revTPSS gives hexagonal ScAgNiGa [P-6m2, No. 187] an average DOS within approximately ±0.2 eV of the Fermi level of 0.521 states/eV per atom.
DFT (r2SCAN) predicts that YIr2Si2 [P4/nmm] has an averaged Y self-IFC of 97 N/m, an averaged Ir self-IFC of 240 N/m and an averaged Si self-IFC of 187 N/m.
r2SCAN+rVV10 predicts that Ta₂C(0001) (P-3m1)/TiC(100) (Fm-3m) has a work of separation of 4.44 J m-2, a shortest interatomic distance across the interface of 2.22 Å and a contact potential of 0.46 eV.
DFT (r2SCAN) gives tetragonal CuMg₂GaS₄ [I-42m, No. 121] an energy separation between the two highest valence bands of 0.00 eV.
DFT (PBEsol) predicts that MgCdTe2 [Pmc21] has a mean atomic volume of 33.8 Å3/atom.
r2SCAN+rVV10 gives trigonal AuTeSe [P3m1, No. 156] a zz component of the Te electric-field-gradient tensor in its principal axis system of 1.26 ×10²¹ V/m², a (Vxx − Vyy)/Vzz at the Te site of 0.00, a zz component of the Se electric-field-gradient tensor in its principal axis system of 2.90 ×10²¹ V/m² and a (Vxx − Vyy)/Vzz at the Se site of 0.00.
DFT (r2SCAN) gives rhombohedral AgZn₂Al₂ [R-3m, No. 166] an Ag 4d PDOS at EF (states/eV/Ag atom) of 0.025, a Zn 3d PDOS at EF (states/eV/Zn atom) of 0.007 and an Al 3p PDOS at EF (states/eV/Al atom) of 0.21.
HISS predicts that hexagonal Co₂B₃ [P6₃/mmc, No. 194] (remark: without LO-TO splitting) has a highest phonon wavenumber at q = 0 (without LO–TO splitting) of 760 1/cm.